Calculated properties

LaCuTeS (#14), holes in the valence band | HSE06 + SOC | maximum power factor divided by relaxation time at room temperature: 4.2 ×10¹⁰ W/(m K² s) | maximum power factor divided by relaxation time at 600 K: 14 ×10¹⁰ W/(m K² s) | maximum power factor divided by relaxation time at 900 K: 24 ×10¹⁰ W/(m K² s)
SrSn3Te4 (P4/mmm), electrons | r2SCAN + SOC (remark: The undoped crystal's own electrons and holes change the coefficient by 10 μV/K or more up to 10¹⁹ per cm³ at 600 K and up to 10¹⁹ at 900 K, and the second set's often at heavier doping and lower temperature too. Those values, of which some even have their sign reversed, hang on the gap, and on giving electrons and holes the same relaxation time. r2SCAN usually makes a gap too narrow. HSE06 gives these bands a gap of 0.29 eV) | maximum S²σ/τ at room temperature for abs(S) ≥ 100 μV/K: 3.5 ×10¹⁰ W/(m K² s)